First-principles data

Task: estimate the SG4 result for trigonal HfFr2F6 (P-3m1).
Answer: unit cell volume 187.4 Å³ and number of formula units Z 1

Q: What does DFT-r2SCAN give for orthorhombic NaRbO2 (Pmmn)?
A: The volume of the unit cell is 130.3 Å³, the number of formula units Z is 2 and the volume per atom is 16.29 Å³.

Task: estimate the DFT-PBEsol result for monoclinic GePb4C (Cm).
Answer: cell volume (Z = 2) 343.4 Å³

Task: estimate the DFT-HSE06 result for cubic OsMoTa2 (Fm-3m).
Answer: volume of the conventional unit cell 257.3 Å³ and number of formula units Z 4

Q: What does DFT-r2SCAN give for zeta-Fe2N-type W2C?
A: The conventional cell volume is 149.2 Å³ and the number of formula units Z is 4.

Task: estimate the DFT-PBEsol result for CdO (Fm-3m).
Answer: volume of the conventional unit cell (8 atoms) 103.2 Å³ and volume per atom 12.90 Å³

Q: What does DFT (LDA) give for tetragonal W2V5Ta (I4/mmm)?
A: The volume of the conventional unit cell (Z = 2) is 221.3 Å³.

Q: What does DFT-PBEsol give for Mn3Ga (P-6m2)?
A: The unit-cell volume (4 atoms) is 45.11 Å³.